- cubic Co-Cu-Be compound CoCu7Be8 [Pm-3m]: DFT (r2SCAN) largest atomic moment 1.26 μB, magnetisation 0.09 T, size of the spin polarisation at Fermi level 2 %, lead of parallel spins over the best other order 42 meV per magnetic atom
- Ni2SBr2 [P63/mmc]: r2SCAN+rVV10 largest atomic moment 1.38 μB, magnetisation 0.00 T, lead of parallel spins over the best other order -159.7 meV per magnetic atom
- cubic barium bismuth rhodium oxide (Ba2BiRhO6) [Fm-3m]: DFT (r2SCAN) largest atomic moment 0.93 μB, magnetisation 0.15 T, size of the spin polarisation at Fermi level 92 %, lead of parallel spins over the best other order 16 meV per magnetic atom
- monoclinic EuB2O2S2 [C2/c]: DFT (r2SCAN) (remark: the magnetic order is undecided) largest atomic moment 6.85 μB, magnetisation 0.68 T, lead of parallel spins over the best other order 1 meV per magnetic atom
- tetragonal W-Co-Al compound W2Co5Al3 [I4/m]: DFT (r2SCAN) largest atomic moment 1.30 μB, magnetisation 0.56 T, size of the spin polarisation at Fermi level 98 %, lead of parallel spins over the best other order 58 meV per magnetic atom
- orthorhombic Zr-Ti-Ni compound Zr3TiNi2 [Fmm2]: DFT (r2SCAN) largest atomic moment 0.55 μB, magnetisation 0.08 T, size of the spin polarisation at Fermi level 13 %, lead of parallel spins over the best other order 11 meV per magnetic atom
- triclinic calcium iron iridium oxide (Ca3Fe2Ir2O12) [P1]: r2SCAN+rVV10 largest atomic moment 3.65 μB, magnetisation 0.21 T, lead of parallel spins over the best other order 15 meV per magnetic atom
- VLiSi2O6 clinopyroxene [C2/c]: DFT (PBE) largest atomic moment 1.43 μB, magnetisation 0.00 T, lead of parallel spins over the best other order -32 meV per magnetic atom
- orthorhombic gadolinium manganese boride (GdMn2B6) [Immm]: DFT (r2SCAN) largest atomic moment 7.00 μB, magnetisation 0.00 T, size of the spin polarisation at Fermi level 0.0 %, lead of parallel spins over the best other order -120 meV per magnetic atom
- ScNbMo2Ga [P4/nmm]: DFT (r2SCAN) (remark: the magnetic order is undecided) largest atomic moment 0.41 μB, magnetisation 0.00 T, size of the spin polarisation at Fermi level 0.0 %, lead of parallel spins over the best other order -1 meV per magnetic atom
- EuRh3B [Pm-3m]: DFT (r2SCAN) largest atomic moment 6.50 μB, magnetisation 0.86 T, size of the spin polarisation at Fermi level 71 %, lead of parallel spins over the best other order 47 meV per magnetic atom
- rhombohedral manganese chloride (Mn3Cl2) [R-3m]: r2SCAN+rVV10 largest atomic moment 4.12 μB, magnetisation 0.60 T, size of the spin polarisation at Fermi level 97 %, lead of parallel spins over the best other order -270 meV per magnetic atom